With HSE06, we obtain for the CaCTeO5 (111) surface [Pbca] (outermost layer O, subsurface 3 O, from the bulk band edges) a surface ionization energy of 7.29 eV.

With r²SCAN, we obtain for CsCl-type GdCd [Pm-3m] a gadolinium site moment of 7.39 Bohr magnetons and a cadmium site moment of 0.04 Bohr magnetons.

With r2SCAN + SOC, we obtain for mobile electrons in KZn4Sb3O12 [R3] a Seebeck coefficient S at T = 900 K and doping concentration 1e+18 cm⁻³ of -478 μV K⁻¹, a Seebeck coefficient S at T = 900 K and doping concentration 1e+19 cm⁻³ of -284 μV K⁻¹ and a Seebeck coefficient S at T = 900 K and doping concentration 1e+20 cm⁻³ of -115 μV K⁻¹.

With HSE06, we obtain for the Se_Zn defect in MgZn7Se8 [F-43m] (site 4b at 0.5 0.5 0.5) a ZPL (e⁻ capture at q = +1) of 1.86 eV, a lattice relaxation energy for electron capture by the +1 charge state of 0.49 eV, a ⟨ħω⟩ (e⁻ capture, initial q = +1) of 23 meV, a lower bound on the Huang–Rhys factor S for electron capture in charge state +1 of 21.7, a classical barrier height Eb for radiationless electron capture at defect charge +1 of 0.96 eV and a free-to-bound emission peak (radiative electron capture, initial q = +1) of 1.37 eV.

Calculations on Cs4SrCl6 [R-3c] with r2SCAN+rVV10 yield an energy above the convex hull of 15 meV atom⁻¹, an energy of cohesion of 3.67 eV atom⁻¹ and a ρ of 3.37 g/cm^3.

With r²SCAN, we obtain for La2Ga [Pnma] a L* of 83, an a* of -1, a yellowness (b*) of 0.00 and a C*ab of 1.

Calculations on La2NiRh4P3 [P-4m2] with r²SCAN yield a T_Curie of 159 K, a mean-field estimate of the ordering temperature of 268 K, a Curie–Weiss θ of 268 K and a spin wave (SW) bandwidth WSW of 383 meV.

Calculations on ScZr2ZnN [P4/mmm] with SG4 yield a lowest optical-branch frequency at the BZ center (negative for an imaginary mode) of 133.6 1/cm.

Calculations on the As_Se defect (site 2 of 3) in Cs2La2SSe3 [P3m1] (8.33% As) with SCAN+rVV10 yield a net spin magnetic moment per cell of 1.001 Bohr magnetons and a maximum spin magnetic moment on a single atom of 0.332 Bohr magnetons.

Calculations on a vacancy of Se next to a vacancy of Zn in zinc-blende ZnSe [F-43m] with HSE06 yield a binding energy of the complex (v_Se (q = +2) + v_Zn (q = -1) ⇌ (v_Se-v_Zn) (q = +1), energy released on pairing) of 1.52 eV, a binding energy of the complex (v_Se (q = +2) + v_Zn (q = -2) ⇌ (v_Se-v_Zn) (q = 0), energy released on pairing) of 2.10 eV and a binding energy of the complex (v_Se (q = 0) + v_Zn (q = -2) ⇌ (v_Se-v_Zn) (q = -2), energy released on pairing) of 0.88 eV.

With r²SCAN, we obtain for Sr3In9Sn2 [Immm] a density of states at the Fermi level with spin-orbit coupling of 0.39 per eV per atom.

With PET-MAD-S 1.6 (machine-learned potential), we obtain for Pd5ZnBi [P4/mmm] (+2% biaxial strain in the (001) plane) a volume per atom of 17.3 A^3/atom.

Calculations on CuFe2(P2O7)2 [P21/c] with r2SCAN+U yield a ΔHf of -2.17 eV atom⁻¹.

With r2SCAN+rVV10, we obtain for Ag2MgGeTe4 [I-42m] (at 300 K) a median mean free path (MFP) of heat-conducting phonons of 9.6 nm, a v_median of heat-carrying phonons of 1.4 km/s and a median τ of heat-carrying phonons of 8.8 ps.

Calculations on SrZrO3 [Pnma] with PBE0 yield a ΔHf of -3.44 eV atom⁻¹. Measurements on it find a formation enthalpy of -1778.2 kJ/mol (298 K).

Calculations on Ti4MnSe8 [F-43m] with PBEsol+DMFT yield a largest local d moment surviving at long times in the paramagnet of 4.303 Bohr magnetons and a maximum instantaneous local moment of a d shell of 4.367 Bohr magnetons.